Calculated properties

Calculations on Zn7Al22O40 (space group P1) with DFT (r2SCAN) yield a ρ_calc of 4.31 g/cm³ and a signed distance to the hull of all other phases (positive above) of 27 meV atom⁻¹.
Calculations on AuSi4As2 (space group C2/m) with DFT (r2SCAN) yield a ρ_calc of 5.646 g/cm³, a mean nearest-neighbour distance of 2.400 Å, a lattice parameter a of 13.42 Å, a cell parameter along the b axis of 3.557 Å, a unit cell dimension c of 6.139 Å and a β angle of the conventional unit cell of 112.8 deg.
With DFT (r2SCAN), we obtain for BaMg2Ag3 (space group Cmcm) a ρ_calc of 5.62 g/cm³, a signed distance to the hull of all other phases (positive above) of 24 meV atom⁻¹, a cohesive energy (E_coh) of 2.56 eV/atom and a N(E_F) of 0.49 per eV per atom.
With r2SCAN+U+rVV10, we obtain for NiMo2O7 (space group I41/amd) a ρ_calc of 4.03 g/cm³ and a signed distance to the hull of all other phases (positive above) of 297 meV atom⁻¹.
With DFT (r2SCAN), we obtain for MnPdGe (space group P-62m) a ρ_calc of 8.38 g/cm³, a signed distance to the hull of all other phases (positive above) of -26 meV atom⁻¹, a cohesive energy (E_coh) of 4.14 eV/atom and a N(E_F) of 0.41 per eV per atom.
With r2SCAN+rVV10, we obtain for zinc-blende MnSe a ρ_calc of 4.54 g/cm³, a signed distance to the hull of all other phases (positive above) of 23 meV atom⁻¹ and a cohesive energy (E_coh) of 3.99 eV/atom. Experimentally, MnSe (Fm-3m) has a density of 5.45 g/cm³ and a cohesive energy of 3.52 eV per atom (heats of formation).
Calculations on sphalerite-type CdSe with DFT (r2SCAN) yield a ρ_calc of 5.51 g/cm³, a signed distance to the hull of all other phases (positive above) of -415 meV atom⁻¹ and a cohesive energy (E_coh) of 2.56 eV/atom. As measured, it has a density of 5.674 g/cm³ (sphalerite). As measured, CdSe (P63mc) has a cohesive energy of 108.8 kcal/mol.
With DFT (r2SCAN), we obtain for Na2PtCuAl4Ge2 (space group P4/nmm) a ρ_calc of 5.12 g/cm³, a signed distance to the hull of all other phases (positive above) of 35 meV atom⁻¹, a cohesive energy (E_coh) of 3.81 eV/atom and a N(E_F) of 0.14 per eV per atom.
Calculations on Al2ZrO5 (space group P-1) with DFT (r2SCAN) yield a ρ_calc of 4.15 g/cm³ and a cohesive energy (E_coh) of 6.73 eV/atom.
Calculations on HfSi2GeS8 (space group Cmm2) with DFT (r2SCAN) yield a ρ_calc of 4.042 g/cm³, a mean nearest-neighbour distance of 2.296 Å, a lattice parameter a of 8.084 Å, a cell parameter along the b axis of 8.123 Å and a unit cell dimension c of 7.055 Å.
With r2SCAN+rVV10, we obtain for Ruddlesden–Popper Sr3Ti2O7 a ρ_calc of 5.09 g/cm³, a signed distance to the hull of all other phases (positive above) of -2 meV atom⁻¹ and a cohesive energy (E_coh) of 6.43 eV/atom.
Calculations on Sc5Se4 (space group I4/m) with DFT (r2SCAN) yield a ρ_calc of 4.29 g/cm³, a signed distance to the hull of all other phases (positive above) of 121 meV atom⁻¹, a cohesive energy (E_coh) of 4.87 eV/atom and a N(E_F) of 0.67 per eV per atom.
Calculations on V3Zn2 (space group I4/mmm) with DFT (r2SCAN) yield a ρ_calc of 6.87 g/cm³.
With DFT (r2SCAN), we obtain for YCo3Ag3 (space group Cmcm) a ρ_calc of 8.63 g/cm³, a signed distance to the hull of all other phases (positive above) of 55 meV atom⁻¹ and a cohesive energy (E_coh) of 3.94 eV/atom.
With DFT (r2SCAN), we obtain for Ba4Sn2O (space group P21/m) (remark: elastically unstable) a ρ_calc of 4.83 g/cm³.
Calculations on GaAlB2O6 (space group C2/c) with DFT (r2SCAN) yield a ρ_calc of 4.30 g/cm³, a signed distance to the hull of all other phases (positive above) of 74 meV atom⁻¹ and a cohesive energy (E_coh) of 6.13 eV/atom.
Calculations on VNi5 (space group Cmmm) with DFT (r2SCAN) yield a ρ_calc of 8.905 g/cm³, a mean nearest-neighbour distance of 2.446 Å, a lattice parameter a of 3.498 Å, a cell parameter along the b axis of 10.40 Å, a unit cell dimension c of 3.530 Å and an avg. NN distance at the V site (12 neighbors) of 2.466 Å.
Calculations on YSc4Zr (space group Amm2) with DFT (r2SCAN) yield a ρ_calc of 3.86 g/cm³, a signed distance to the hull of all other phases (positive above) of 47 meV atom⁻¹, a cohesive energy (E_coh) of 4.28 eV/atom and a N(E_F) of 1.10 per eV per atom.
Calculations on SrLa2Te4 (space group I-42d) with r2SCAN+rVV10 yield a ρ_calc of 6.26 g/cm³, a signed distance to the hull of all other phases (positive above) of 0 meV atom⁻¹ and a cohesive energy (E_coh) of 4.82 eV/atom.
Calculations on BaSr15 (space group P4/mmm) with DFT (r2SCAN) yield a ρ_calc of 2.60 g/cm³.
Calculations on a-SiCaON (27.9 at.% Si, 10.8 at.% Ca, 50.9 at.% O and 10.4 at.% N) with r2SCAN+rVV10 (remark: a learned potential made the glass) yield a density d of 2.65 g/cm³.
With DFT (r2SCAN), we obtain for TiTe (space group P-6m2) a ρ_calc of 6.844 g/cm³, a mean nearest-neighbour distance of 2.795 Å, a lattice parameter a of 3.676 Å, a unit cell dimension c of 3.639 Å and an avg. NN distance at the Ti site (6 neighbors) of 2.795 Å.
Calculations on Pt2Pb3Se2Te3 (space group R3m) with DFT (r2SCAN) yield a ρ_calc of 9.695 g/cm³, a mean nearest-neighbour distance of 2.889 Å, a lattice parameter a of 4.206 Å, a unit cell dimension c of 52.07 Å and an avg. NN distance at the Pt site (6 neighbors) of 2.781 Å.
With hybrid DFT (HSE06), we obtain for BaHfSe3 (space group R-3c) a ρ_calc of 6.535 g/cm³, a mean nearest-neighbour distance of 2.762 Å, a lattice parameter a of 7.431 Å, a unit cell dimension c of 17.62 Å and an avg. NN distance at the Se site (2 neighbors) of 2.642 Å.
With r2SCAN+rVV10, we obtain for MgCdAs8 (space group P-1) a ρ_calc of 5.18 g/cm³, a signed distance to the hull of all other phases (positive above) of 6 meV atom⁻¹ and a cohesive energy (E_coh) of 2.95 eV/atom.
With DFT (r2SCAN), we obtain for In4SnO7 (space group Pmn21) a ρ_calc of 5.35 g/cm³, a signed distance to the hull of all other phases (positive above) of 269 meV atom⁻¹ and a cohesive energy (E_coh) of 4.24 eV/atom.
Calculations on a-Zr-Ti-O (cation ratio Zr:Ti = 90:10) with r2SCAN+rVV10 (remark: a learned potential made the glass) yield a volumetric mass density of 5.432 g/cm³, a modulus of elasticity in tension of 146.402 GPa, a mean cationic coordination number ⟨CN⟩ of 6.580, a mean bond length of 2.124 Å and a formation energy of -3.631 eV/atom.
With DFT (r2SCAN), we obtain for NaZnCdInS4 (space group P1) (P1 order with 80% unlike pairs) a ρ_calc of 3.828 g/cm³, a mean nearest-neighbour distance of 2.416 Å, a lattice parameter a of 7.706 Å, a cell parameter along the b axis of 8.068 Å and a unit cell dimension c of 8.078 Å.
With DFT (r2SCAN), we obtain for Pr3Pd4Ge4 (space group Immm) a ρ_calc of 8.24 g/cm³, a signed distance to the hull of all other phases (positive above) of -2 meV atom⁻¹ and a N(E_F) of 0.60 per eV per atom.
With DFT (r2SCAN), we obtain for Ru2As3N (space group Pm) a ρ_calc of 8.221 g/cm³, a mean nearest-neighbour distance of 2.216 Å, a lattice parameter a of 5.093 Å, a cell parameter along the b axis of 2.935 Å, a unit cell dimension c of 5.964 Å and a β angle of the conventional unit cell of 92.60 deg.
Calculations on CdIn2PbP4 (space group I-42m) (no spin) with r2SCAN+rVV10 yield a ρ_calc of 5.36 g/cm³ and a cohesive energy (E_coh) of 3.14 eV/atom.
Calculations on Y2NiRuO6 (space group P21/c) with r2SCAN+U yield a ρ_calc of 6.37 g/cm³.